DFT results

formula  space group  theory  net magnetic moment [μB per atom]
Ni7Fe22O40  P-1  r2SCAN+U  0.49